monoclinic MoGd2O6 by r2SCAN+U+rVV10 -> modulus of rigidity 57 GPa, modulus of elasticity 148 GPa
hexagonal TiBaO3 (P63/mmc, #194), Ti_i, in the growth that favours it most by r2SCAN with HSE06 band edges (remark: further charges may be stable; The perfect crystal gains by a distortion that a defect or a carrier set off in another calculation, so it is probably unstable at 0 K, and these numbers are for the undistorted form) -> E_form at the VBM (q = +3) -5.88 eV
Ga2SeS2 (I41md, #109), at 300 K by r2SCAN+rVV10 -> size of cubic forces relative to harmonic forces in per cent for classical thermal motion 18, percentage contribution of four-phonon processes to the scattering of heat-carrying phonons 19, Wigner coherence term as a percentage of total κL 3
Na2GeO6H6 (P-3, #147) by a learned potential, harmonic, on a structure that the potential relaxed and DFT didn't -> lowest Γ-point optical phonon frequency from a machine-learned potential (negative if imaginary) 126 cm^-1, highest Γ-point phonon frequency without LO-TO splitting (machine-learning potential) 3750 cm^-1, MLIP-predicted frequency of the softest cell-doubling mode (negative for an unstable mode) 62 cm^-1, frequency of the most unstable phonon mode with a machine-learned interatomic potential (negative, or 0 if all modes are stable) 0 cm^-1, highest phonon wavenumber calculated with a machine-learning force field 3790 cm^-1, average vibrational frequency calculated with a machine-learned force field 912 cm^-1
Al4Pt4Mo2Nb (Cm, #8), V_Mo (q = 0) (next to 6 Al and 6 Pt), 33-atom cell, from the pure elements by DFT-HSE06 (remark: doubtful: it includes the strain energy of another functional's geometry) -> energy of formation 0.58 eV
NbTaAg6S8 (P-4m2, #115) by r2SCAN+rVV10 -> in-plane (ab) electron effective mass 1.7 m_0, effective electron mass in the c direction 1.8 m_0
MnNb8(301) (I4/mmm, #139) by DFT-r2SCAN -> work function Φ 4.48 eV
Cs2Cr2Te3 (P-1) by DFT-r2SCAN (remark: the magnetic order is undecided) -> net spin moment 0.29 μB per atom
Ba3Si2B6O16 (P-1, #2), Si_B, site 2i at 0.32 0.76 0.3 by DD-RSH-CAM -> transition level (1+/1-) above Ev 7.16 eV, transition level (1+/1-) below Ec 2.46 eV, transition level (1-/3-) above Ev 8.43 eV, transition level (1-/3-) below Ec 1.19 eV
K2UI4Br2 (C2/m) by r2SCAN+U shifted to the HSE06 gap -> calculated energy difference ΔE (absorption onset minus band gap) 0.19 eV, direct absorption edge (α = 10 μm⁻¹) 4.16 eV, direct optical absorption coefficient α at λ = 589 nm 0.00 per μm, limiting efficiency of a 0.5-micrometre-thick solar cell based on the direct absorption spectrum 4.8 %
PdI2Br (Pmmn, #59) by r2SCAN+rVV10 -> imaginary part of the interband dielectric function at 0.5 eV 24, imaginary part of the interband dielectric function at 0.75 eV 10, imaginary part of the interband dielectric function at 1 eV 20, imaginary part of the interband dielectric function at 1.25 eV 18, imaginary part of the interband dielectric function at 1.5 eV 10, imaginary part of the interband dielectric function at 2 eV 5.2
Al4NiFe2 (I4/mmm, #139) by DFT-r2SCAN -> net spin moment 0.00 μB per atom
BeMgNaF5 (C2/c, #15) by DFT-r2SCAN -> modulus of the magnesium nuclear quadrupole coupling e²Qq/h 10.3 MHz, highest-frequency Mg NQR line 3.08 MHz, Be-site Vzz 0.042 ×10²¹ V/m², quadrupole asymmetry parameter for beryllium 0.87, modulus of the beryllium nuclear quadrupole coupling e²Qq/h 0.054 MHz, highest-frequency Be NQR line 0.030 MHz
Sn3TeSe8 (R-3m), interstitial H, in the growth that favours it most by r2SCAN+rVV10 with HSE06 band edges -> formation energy with the Fermi level at midgap 0.95 eV
Al2SrO4 (Ama2, #40) by DFT-r2SCAN -> minimum Al–O interatomic distance 1.75 Å, minimum Sr–O interatomic distance 2.52 Å
LiSO3F (C2/m), +1.5% biaxial strain in the (001) plane by rVV10 -> calculated minimum direct energy gap 5.533 eV
Ti4Ta2CoNi (P4/mmm) by MACE-MPA-0 (machine-learned potential) -> volume 15.4 Å³/atom
Y2NiAg (Amm2) by DFT-r2SCAN -> density of states N(E) averaged over approximately EF ± 0.2 eV 0.646 states/eV per atom, average Fermi velocity 4.330 10⁵ m/s
o-HfO2 (Pca21, #29), Sc_Hf–Sr_Hf center by PBE0 (remark: the host may rearrange around Sc_Hf–Sr_Hf(+2); the host may rearrange around Sr_Hf(+2)) -> pairing energy (Sc_Hf (q = 0) + Sr_Hf (q = +2) → (Sc_Hf-Sr_Hf) (q = +2), positive means attraction) 0.52 eV
Pt4RuTa5 (P4/mmm, #123) by DFT-r2SCAN -> tantalum 5d density of states at the Fermi energy per eV per tantalum atom 0.83, ruthenium 4d density of states at the Fermi energy per eV per ruthenium atom 0.81, platinum 5d density of states at the Fermi energy per eV per platinum atom 0.25
BiSn2SrBa (Imm2, #44) by r2SCAN+rVV10 -> imaginary part of the interband dielectric function at 3 eV 12, imaginary part of the interband dielectric function at 5 eV 6.5
SnCs2Cl4Br2 (I4/mmm, #139) by MS-PBEl (remark: doubtful) -> hole effective mass mh* harmonically averaged over directions 2.271 m_0
Bi2SbTe (R-3m, #166) by r2SCAN+rVV10 -> modulus of rigidity 11.3 GPa, modulus of elasticity 31.7 GPa, Poisson's coefficient ν 0.41, ρ 8.57 g/cm3, bulk modulus of elasticity 56.5 GPa, universal anisotropy 39
Mg8RhSn2 (Immm) by DFT-r2SCAN -> 4d-projected electron count per Rh site in the occupied bands 9.0, EF-referenced center of mass of the occupied Rh 4d partial DOS -2.29 eV, 5s-projected electron count per Sn site in the occupied bands 1.8, EF-referenced center of mass of the occupied Sn 5s partial DOS -7.70 eV, 5p-projected electron count per Sn site in the occupied bands 4.4, EF-referenced center of mass of the occupied Sn 5p partial DOS -2.81 eV